Calculated properties

Within r2SCAN+rVV10, triclinic C13H8Cl4N2 (P-1) is found to have a C 2p electron count per atom (filled states) of 2.6, a DOS-weighted average of E − E_VBM over occupied C 2p states of -5.32 eV, a H 1s electron count per atom (filled states) of 0.7, a DOS-weighted average of E − E_VBM over occupied H 1s states of -6.46 eV, a N 2p electron count per atom (filled states) of 3.5 and a DOS-weighted average of E − E_VBM over occupied N 2p states of -4.88 eV. Within r²SCAN, tetragonal Sn3Pd12Cr (P4/mmm) is found to have a Sn 5p electron count per atom (filled states) of 2.4 and an occupied Sn 5p band center relative to the Fermi level of -4.35 eV. Within r2SCAN+rVV10, triclinic C28H30N4O2S2 (P-1) is found to have a N 2p electron count per atom (filled states) of 3.2, a DOS-weighted average of E − E_VBM over occupied N 2p states of -5.66 eV, a S 3p electron count per atom (filled states) of 4.3 and a DOS-weighted average of E − E_VBM over occupied S 3p states of -1.71 eV. Within r²SCAN, tetragonal Au3BaGe (P4/nmm) is found to have a Ge 4p electron count per atom (filled states) of 3.4 and an occupied Ge 4p band center relative to the Fermi level of -3.67 eV. monoclinic TaSc2 (C2/m) was studied in r²SCAN, where its Sc 3d electron count per atom (filled states) equals 1.8, its occupied Sc 3d band center relative to the Fermi level equals -1.16 eV, its Ta 5d electron count per atom (filled states) equals 4.2 and its occupied Ta 5d band center relative to the Fermi level equals -1.47 eV. YNiSb (P63/mmc) was studied in r²SCAN, where its Y 4d electron count per atom (filled states) equals 2.1, its occupied Y 4d band center relative to the Fermi level equals -2.68 eV, its Ni 3d electron count per atom (filled states) equals 9.0, its occupied Ni 3d band center relative to the Fermi level equals -1.71 eV, its Sb 5s electron count per atom (filled states) equals 1.5 and its occupied Sb 5s band center relative to the Fermi level equals -10.30 eV. Within r2SCAN+rVV10, monoclinic LiH3Se2 (C2/m) is found to have a H 1s electron count per atom (filled states) of 0.6, a DOS-weighted average of E − E_VBM over occupied H 1s states of -4.61 eV, a Se 4p electron count per atom (filled states) of 4.6 and a DOS-weighted average of E − E_VBM over occupied Se 4p states of -2.12 eV. triclinic C11H19NO4 (P1) was studied in r2SCAN+rVV10, where its C 2p electron count per atom (filled states) equals 2.7, its DOS-weighted average of E − E_VBM over occupied C 2p states equals -4.50 eV, its H 1s electron count per atom (filled states) equals 0.7, its DOS-weighted average of E − E_VBM over occupied H 1s states equals -4.63 eV, its O 2p electron count per atom (filled states) equals 4.6 and its DOS-weighted average of E − E_VBM over occupied O 2p states equals -3.61 eV. orthorhombic Ba5I2O12 (Pnma) was studied in r²SCAN, where its Ba 5p electron count per atom (filled states) equals 5.9, its DOS-weighted average of E − E_VBM over occupied Ba 5p states equals -10.59 eV, its I 5p electron count per atom (filled states) equals 1.4, its DOS-weighted average of E − E_VBM over occupied I 5p states equals -5.50 eV, its O 2p electron count per atom (filled states) equals 5.2 and its DOS-weighted average of E − E_VBM over occupied O 2p states equals -1.89 eV. Within r²SCAN, KSr2F6 (Immm) is found to have a K 3p electron count per atom (filled states) of 6.0, a DOS-weighted average of E − E_VBM over occupied K 3p states of -9.73 eV, a F 2p electron count per atom (filled states) of 5.7 and a DOS-weighted average of E − E_VBM over occupied F 2p states of -1.10 eV. cubic RhFe2Ti (F-43m) was studied in r²SCAN, where its Ti 3d electron count per atom (filled states) equals 2.9, its occupied Ti 3d band center relative to the Fermi level equals -2.60 eV, its Fe 3d electron count per atom (filled states) equals 6.7, its occupied Fe 3d band center relative to the Fermi level equals -2.79 eV, its Rh 4d electron count per atom (filled states) equals 8.3 and its occupied Rh 4d band center relative to the Fermi level equals -3.64 eV. Within r²SCAN, rhombohedral Nb4Ti2Ba7O21 (R-3m) is found to have a Ba 5p electron count per atom (filled states) of 5.9, a DOS-weighted average of E − E_VBM over occupied Ba 5p states of -10.15 eV, a Ti 3d electron count per atom (filled states) of 2.0, a DOS-weighted average of E − E_VBM over occupied Ti 3d states of -2.67 eV, a Nb 4d electron count per atom (filled states) of 2.6 and a DOS-weighted average of E − E_VBM over occupied Nb 4d states of -3.15 eV. Within r2SCAN+rVV10, cubic Mn5CuTe8 (F-43m) is found to have a Te 5p electron count per atom (filled states) of 4.7 and an occupied Te 5p band center relative to the Fermi level of -3.00 eV. trigonal SnInNi4Ba2 (P-3m1) was studied in r²SCAN, where its Ba 5p electron count per atom (filled states) equals 6.0, its occupied Ba 5p band center relative to the Fermi level equals -13.95 eV, its Ni 3d electron count per atom (filled states) equals 9.0, its occupied Ni 3d band center relative to the Fermi level equals -1.56 eV, its In 5s electron count per atom (filled states) equals 1.4 and its occupied In 5s band center relative to the Fermi level equals -6.17 eV. Sc3Zr2TaN6 (C2/m) was studied in r²SCAN, where its N 2p electron count per atom (filled states) equals 4.2 and its occupied N 2p band center relative to the Fermi level equals -5.04 eV. orthorhombic Ge2ON2 (Cmc21) was studied in r²SCAN, where its Ge 4s electron count per atom (filled states) equals 0.7, its DOS-weighted average of E − E_VBM over occupied Ge 4s states equals -9.48 eV, its Ge 4p electron count per atom (filled states) equals 1.1, its DOS-weighted average of E − E_VBM over occupied Ge 4p states equals -4.41 eV, its O 2p electron count per atom (filled states) equals 5.0 and its DOS-weighted average of E − E_VBM over occupied O 2p states equals -2.80 eV.